Computed values

Formula  Symmetry  Theory  Result
K2CeAlSi4O12  C2/c  r2SCAN+U shifted to the HSE06 gap  n (λ = 589 nm, E at 10° to a) 1.55; principal index of refraction at λ = 589 nm with vibration direction 44° from c 1.55; RI at 589 nm (along b) 1.56
LaUCl6  P-6  r2SCAN+U shifted to the HSE06 gap  n⊥c (λ = 589 nm) 1.91; refractive index along the c axis at 589 nm 1.96
Na2AcScTe4  P2/m  r2SCAN shifted to the HSE06 gap with spin–orbit coupling  refractive index at 589 nm nearly normal to the ab plane 2.86; RI at 589 nm (along b) 3.29; n (λ = 589 nm, E at 3° to a) 3.40
Cs2GdYO4  P-3m1  r2SCAN shifted to the HSE06 gap  n⊥c (λ = 589 nm) 1.98; refractive index along the c axis at 589 nm 1.93
RbNp2F11  Ibam  r2SCAN shifted to the HSE06 gap  index of refraction for a-polarized light (589 nm) 1.46; RI at 589 nm (along b) 1.49; refractive index along the c axis at 589 nm 1.51
Ca2CoTiO6  P2_1/c  r2SCAN+U shifted to the HSE06 gap  n (λ = 589 nm, E at 6° to a) 2.94; refractive index at 589 nm nearly normal to the ab plane 2.97; RI at 589 nm (along b) 3.00
CsFeAlH6  P312  r2SCAN shifted to the HSE06 gap  n⊥c (λ = 589 nm) 2.03; refractive index along the c axis at 589 nm 1.92
Na8CmO6  P-1  r2SCAN shifted to the HSE06 gap  principal index of refraction at λ = 589 nm with vibration direction 33° from c 1.25; n (λ = 589 nm, E at 59° to a) 1.50; principal refractive index at 589 nm (45° from b) 1.62